Simulation summary

We ran HSEsol on KNb3O8 (#63) and found that its volume of the conventional unit cell is 709.0 Å³ and its number of atoms in the cell is 48. When CaB4O7 (#62) is calculated with r²SCAN, the volume of the conventional unit cell (48 atoms) is 386.9 Å³ and the volume per atom is 8.060 Å³. When HfMn3Zn8 (#156) is calculated with MACE-MPA-0 (machine-learned potential), the volume of the conventional unit cell is 178.1 Å³ and the number of atoms in the cell is 12. We ran GGA-PBEsol on InGaAlSb3 (#156) and found that its volume of the conventional unit cell is 184.4 Å³ and its number of formula units Z is 1. We ran GGA-PBEsol on La4GeP2Se (#2) and found that its volume of the conventional unit cell is 440.6 Å³ and its number of atoms in the cell is 16. When TiPdIrAu (#119) is calculated with HSE, the volume of the conventional unit cell is 121.3 Å³, the number of atoms in the cell is 8 and the volume per atom is 15.16 Å³. We ran EAM (force field) on Al and found that its volume of the conventional unit cell is 66.44 Å³ and its number of atoms in the cell is 4. We ran r²SCAN on Sc2TaNbO8 (Cm) and found that its volume of the conventional unit cell is 304.3 Å³ and its number of formula units Z is 2. We ran r2SCAN+U on NaCu2UCl8 (#2) and found that its volume of the conventional unit cell is 319.4 Å³ and its number of atoms in the cell is 12. When WMoIrRh (#47) is calculated with GGA-PBEsol, the volume of the conventional unit cell is 57.94 Å³ and the number of formula units Z is 1. When β-Cr2N is calculated with r²SCAN, the volume of the conventional unit cell is 86.10 Å³, the number of formula units Z is 3 and the volume per atom is 9.567 Å³. When Mg6ZrS8 (#225) is calculated with r²SCAN, the volume of the conventional unit cell is 1138 Å³ and the number of formula units Z is 4.